Q: What does r2SCAN+rVV10 give for orthorhombic AgMnIn2Se4 in Fmm2?
A: The bulk modulus B_0 is 42 GPa.

Task: estimate the r2SCAN+rVV10 result for monoclinic Sr2SiS4 in P2_1/m.
Answer: formation energy from the elements -1.8 eV per atom

Q: What does PBEsol give for hexagonal Mg2RuAl in P6_3/mmc?
A: The atomic volume is 17 Å³/atom.

Task: estimate the r2SCAN result for tetragonal Sr2ScPt4Al3 in P-4m2.
Answer: atomic volume 21 Å³/atom

Task: estimate the MACE-MPA-0 (machine-learned potential) result for Zr2NiAu3 in P4mm.
Answer: bulk modulus B_0 154 GPa

Q: What does r2SCAN give for MgFe2Al10 in Cmcm?
A: The Fe 3d projected DOS at the Fermi level (states/eV per Fe atom) is 0.60 and the Al 3p projected DOS at the Fermi level (states/eV per Al atom) is 0.15.

Q: What does r2SCAN give for tetragonal VNi14Si in P4/mmm?
A: The number of electrons in occupied 3d states per V atom is 3.9, the band center ε_3d − E_F of occupied V states is -2.76 eV, the number of electrons in occupied 3d states per Ni atom is 8.8, the band center ε_3d − E_F of occupied Ni states is -2.30 eV, the number of electrons in occupied 3p states per Si atom is 3.2 and the band center ε_3p − E_F of occupied Si states is -5.21 eV.

Task: estimate the PET-OMat-S (machine-learned potential) result for anhydrite (CaSO4) (+1.6% uniaxial strain along [100]).
Answer: isotropic average of the lattice thermal conductivity tensor at 300 K 4.116 W/m-K and mean phonon thermal conductivity κ_ph at 300 K, excluding phonon-isotope scattering 4.148 W/m-K
When unstrained CaSO4 (anhydrite, Cmcm) is measured, the thermal conductivity is 5.4 W/(m K) (293 K).

Task: estimate the r2SCAN+rVV10 result for a film of fcc Pd(100) on tetragonal Cu2ZnGeS4(001).
Answer: minimum distance across the interface d_min 2.36 angstrom and dipole-induced potential shift at the interface 0.78 eV

Task: estimate the r2SCAN shifted to the HSE06 gap result for Li2PaNpO6 in R-3.
Answer: static refractive index n(0) 2.04, ε_inf 4.16, real part of the complex refractive index at 589 nm 2.09, long-wavelength birefringence 0.024, double refraction for 589 nm light 0.026 and Abbe no. 27

Task: estimate the r2SCAN+U result for CoHfF6 in R-3.
Answer: square root of the per-axis mean-square displacement (MSD) of Co at 0 K 0.042 angstrom, square root of the per-axis mean-square displacement (MSD) of Hf at 0 K 0.032 angstrom and square root of the per-axis mean-square displacement (MSD) of F at 0 K 0.069 angstrom

Task: estimate the rev-vdW-DF2 result for hexagonal YAuSi in P6_3/mmc (on the lattice of YCuSi).
Answer: N(E) within ~0.2 eV of E_F 0.378 states/eV per atom

Task: estimate the SCAN result for orthorhombic Mg2RuZn in Imm2.
Answer: calculated E_gap 0.0 eV

Q: What does r2SCAN give for RhIrPt2 in I-4m2?
A: The Rh 4d projected DOS at the Fermi level (states/eV per Rh atom) is 1.52, the Ir 5d projected DOS at the Fermi level (states/eV per Ir atom) is 1.45 and the Pt 5d projected DOS at the Fermi level (states/eV per Pt atom) is 0.92.

Q: What does r2SCAN give for orthorhombic TaNbW in Cmcm?
A: The product of resistivity and electron mean free path along the least favourable axis is 11.1 ×10⁻¹⁶ Ω m².

Q: What does r2SCAN give for orthorhombic SrMgSn6 in Amm2?
A: The number of electrons in occupied 5s states per Sn atom is 1.6, the band center ε_5s − E_F of occupied Sn states is -6.89 eV, the number of electrons in occupied 5p states per Sn atom is 2.7 and the band center ε_5p − E_F of occupied Sn states is -2.79 eV.